Calculated properties

crystal	space group	system	functional	result
CsYZnTe3	Cmcm	-	r2SCAN+rVV10	magnetic moment 0.00 μB/atom
Ti2Cu3Al	P63/mmc	-	DFT (r2SCAN)	bulk modulus 140 GPa
Fr3MoCl6	P-31c	-	r2SCAN+U+rVV10	Curie Weiss temperature -0.55 K
ordered Cd0.5Zn0.5O	P3m1	+1% uniaxial strain along [1-100]	DFT (r2SCAN)	volume 14.1 Å³/atom